formula, space group, case, method, Bethe-Salpeter exciton binding energy Eb of the first P 1s absorption peak [eV], phosphorus K-edge XANES linear dichroic signal [Mb]
PF₃, I4̄3d, element: P, BSE on r²SCAN, 6.9, 0.00